{"compound": "ScZr₅N₆", "space_group": "C2/m, #12", "system": "dilute-limit Cu incorporation", "method": "r2SCAN", "enthalpy of dissolution per Cu atom [eV]": 1.17, "enthalpy of solution of Cu at saturation [eV]": 1.17, "V(cell with one Cu solute) − V(pristine cell) [Å3]": -1.4, "solution enthalpy difference (at saturation minus from the element) [eV]": 0.00}
{"compound": "UCN", "space_group": "C2/m, #12", "system": "dilute-limit Cu incorporation", "method": "r2SCAN", "enthalpy of dissolution per Cu atom [eV]": 2.03, "enthalpy of solution of Cu at saturation [eV]": 2.03, "V(cell with one Cu solute) − V(pristine cell) [Å3]": 2.9, "solution enthalpy difference (at saturation minus from the element) [eV]": 0.00}